DFT results

TiFeSb [F-43m]
functional: r2SCAN
normalized volume derivative of the magnetic moment, (V/M)(dM/dV): 2.63
incompressibility K: 101 GPa

Sc3CoRu2 [Cmmm]
functional: r2SCAN
normalized volume derivative of the magnetic moment, (V/M)(dM/dV): 2.01
incompressibility K: 130 GPa

trigonal F9 Ir2 Ni1 [P321]
functional: r2SCAN+U
normalized volume derivative of the magnetic moment, (V/M)(dM/dV): 0.01
incompressibility K: 34.0 GPa

orthorhombic Sc3 Zr5 [Pmm2]
functional: r2SCAN
normalized volume derivative of the magnetic moment, (V/M)(dM/dV): 0.02
incompressibility K: 78.1 GPa